Calculations on SrZnHf2O6 (space group P-1) with DFT (r2SCAN) yield a magnetic moment per formula unit of 0.00 μB.
Calculations on CaFe4Sb12 (space group Im-3) with BLYP (remark: in its own antiferromagnetic order) yield a magnetic moment per formula unit of 0.00 μB.